DFT results

When orthorhombic C3 Fe2 La1 (Cmcm) is calculated with r²SCAN, the resistivity times mean free path along worst axis is 237 ×10⁻¹⁶ Ω m².
We ran r²SCAN on monoclinic Fe1 Hf2 Si2 (C2/m) and found that its volume is 15.7 Å³/atom.
We ran HSE on the carbon-hafnium pair (C_O–Hf_Si) in low quartz (silicon dioxide) and found that its binding energy (positive if they attract) (C_O(0) + Hf_Si(0) → C_O–Hf_Si(0)) is -0.50 eV.
When copper on the tantalum site (Cu_Ta) in sulvanite-type copper tantalum sulfide (at the allowed chemical potentials that minimize its formation energy) is calculated with r2SCAN with HSE06 band edges, the formation energy with Fermi level at valence band top (charge -2) is 5.00 eV and the formation energy with Fermi level at valence band top (charge -3) is 8.12 eV.
When tetragonal Bi2 In1 Zr2 (P4/mbm) is calculated with r2SCAN+rVV10, the theoretical band gap with spin-orbit coupling is 0.00 eV.
When Sm on Sr's site in Sr3Ta6Si4O26 (P-62m) is calculated with r2SCAN with HSE06 band edges (remark: 4f levels left out), the transition level above valence band (+1/0) is 4.70 eV and the transition level below conduction band (+1/0) is 0.01 eV.
Experiment gives AlSiO3(OH) (P21/c) a density of 3.84 g/cm³ (phase Egg). We ran r²SCAN on AlSiO3(OH) phase Egg and found that its shear modulus is 115 GPa, its Young's modulus is 272 GPa, its Poisson ratio is 0.18, its density is 3.70 g/cm³, its hydrostatic bulk modulus is 107 GPa and its universal anisotropy index is 1.7.
When mobile electrons in orthorhombic molybdic oxide (MoO3) (Pnma) is calculated with HSE06 with spin–orbit coupling, the Seebeck coefficient at 300 K (doping 1e+18 per cm³) is -605 μV/K, the Seebeck coefficient at 300 K (doping 1e+19 per cm³) is -409 μV/K, the Seebeck coefficient at 300 K (doping 1e+20 per cm³) is -224 μV/K and the Seebeck coefficient at 300 K (doping 1e+21 per cm³) is -58 μV/K.
When trigonal Ca1 Cl6 K1 Sc1 (P-31c) is calculated with r2SCAN+rVV10, the mean Bader basin volume (K) is 21.6 Å³, the mean Bader basin volume (Ca) is 13.1 Å³, the mean Bader basin volume (Sc) is 9.6 Å³ and the mean Bader basin volume (Cl) is 35.1 Å³.
We ran r²SCAN on a (011)-oriented surface of orthorhombic Ge4 Li4 Nd3 (Immm) (top layer LiNd, then Ge) and found that its outer atoms move out from slab middle (Li) is 0.11 Å and its outer atoms move out from slab middle (Nd) is -0.14 Å.
When CsDyS2 (R-3m) is calculated with r2SCAN+rVV10, the vibrational free energy (50 K) is 27 meV/atom, the vibrational free energy (100 K) is 22 meV/atom, the vibrational free energy (200 K) is -1 meV/atom, the vibrational free energy (298 K) is -34 meV/atom, the vibrational free energy (600 K) is -181 meV/atom and the vibrational free energy (1000 K) is -435 meV/atom.
We ran r2SCAN+U shifted to the HSE06 gap on Co2PaUO8 (I-4m2) and found that its refractive index at long wavelengths is 2.36, its electronic permittivity is 5.56, its refractive index at 589 nm is 2.54, its birefringence at long wavelengths is 0.132, its birefringence at 589 nm is 0.170 and its onset of direct absorption at 1 per μm is 2.50 eV.
When tetragonal Ca2 Ni3 Pt1 Sn4 (P-4m2) is calculated with r²SCAN, the width of hyperbolic range is 0.00 eV and the mean interband ε2 from 800 to 2500 nm is 38.
When the TiO2(101) [I41/amd]/cubic CaF2(111) heterointerface is calculated with r2SCAN+rVV10 with HSE06 band edges, the valence offset (film less substrate) is 2.43 eV and the conduction offset (film less substrate) is -3.47 eV.
When W substituting for Sc (3-fold site) in Sc3C2Sb (P63/mmc) (1 in 18) is calculated with HSEsol (remark: doubtful: the cells may differ in a second way, such as a distortion that only some of them made, so their differences needn't come from the stated change), the density of states within about 0.4 eV of the Fermi level is 0.238 states/eV per atom.
When a sheet of Sc2Se3 (R-3m) (3 layers) is calculated with SevenNet-0+D3(BJ) (machine-learned potential), the cleavage energy is 0.40 J/m2.
We ran r²SCAN on tetragonal Cr1 Rh1 Ta6 (I4/mmm) and found that its mean Bader charge (Ta) is 0.28 e, its mean Bader charge (Cr) is -0.15 e and its mean Bader charge (Rh) is -1.55 e.
When monoclinic Hf2 Mn1 Se6 Tl3 (C2/m) is calculated with r2SCAN+rVV10, the states at the Fermi level is 0.31 per eV per atom.
We ran r2SCAN+rVV10 on rhombohedral C1 Cl18 Cs2 Sc7 (R-3) and found that its states at the Fermi level per eV per atom of its element (Sc 3d) is 1.42, its states at the Fermi level per eV per atom of its element (C 2p) is 0.001 and its states at the Fermi level per eV per atom of its element (Cl 3p) is 0.047.
We ran r2SCAN+rVV10 on triclinic C8H14O4 (P1) and found that its elastic constant (C24) is 1.7 GPa, its elastic constant (C25) is 5.7 GPa, its elastic constant (C26) is 1.7 GPa, its elastic constant (C34) is 4.2 GPa, its elastic constant (C35) is 4.2 GPa and its elastic constant (C36) is 6.3 GPa.
When trigonal Ta1 V5 (P-3m1) is calculated with r²SCAN, the formation energy is 0.04 eV/atom.
When monoclinic La1 Nb7 O12 (P21/c) is calculated with r2SCAN with spin–orbit coupling (remark: The undoped crystal's own electrons and holes change the coefficient by 10 μV/K or more up to 10¹⁹ per cm³ at 600 K and up to 10²⁰ at 900 K, and the second set's often at heavier doping and lower temperature too. Those values hang on the gap, and on giving electrons and holes the same relaxation time. r2SCAN usually makes a gap too narrow. In the DFT code and without spin-orbit coupling, HSE06 gives these bands a gap of 1.21 eV), the undoped Seebeck coefficient (third, 300 K) is -85 μV/K, the undoped Seebeck coefficient (third, 600 K) is -231 μV/K and the undoped Seebeck coefficient (third, 900 K) is -174 μV/K.
When monoclinic Cu1 La1 Te2 (P21/c) is calculated with r2SCAN+rVV10, the volume is 27.8 Å³/atom.
When Ba3Ir4Si16 (I4/mmm) is calculated with r²SCAN, the permittivity at 633 nm (ε1) is -1.2 and the permittivity at 633 nm (ε2) is 14.
We ran r²SCAN on monoclinic As6 Ge6 Na1 (C2/m) and found that its interband ε2 (3 eV) is 14 and its interband ε2 (5 eV) is 13.
We ran r²SCAN on L12 Fe3Ga (uniaxially strained by +1% along [110]) and found that its density is 8.145 g/cm³, its mean distance to the nearest neighbour is 2.568 Å, its shortest distance from Fe to its first shell of neighbours is 2.568 Å, its longest distance from Fe to its first shell of neighbours is 2.600 Å and its mean transverse strain is -0.390 %.
When rhombohedral Al2 Au4 Ga1 Y1 (R-3m) is calculated with r²SCAN, the formation energy is -0.51 eV/atom.
When triclinic Al2 Se3 Te1 Zn1 (P1) is calculated with r2SCAN+rVV10, the energy above hull is 14 meV/atom, the cohesive energy is 3.68 eV/atom, the density is 4.51 g/cm³ and the formation energy with spin-orbit coupling is -0.852 eV/atom.
When monoclinic Rb2 Sc1 Se4 Y1 (P2/m) (uniaxially strained by +2.4% along [001]) is calculated with GW (G0W0@PBEsol), the theoretical smallest direct gap is 2.987 eV.
We ran GGA-PBEsol on tetragonal Ga3 La1 Pt1 (I4mm) and found that its volume is 19.6 Å³/atom.
When orthorhombic B2 Eu1 Ir2 (Fddd) is calculated with r²SCAN, the formation energy is -0.79 eV/atom.
When ML WSe2 supported on TaN(100) is calculated with r2SCAN+rVV10, the spacing is 2.88 Å, the work function of the contact is 3.12 eV and the change of vacuum level on adding the sheet is 0.814 eV.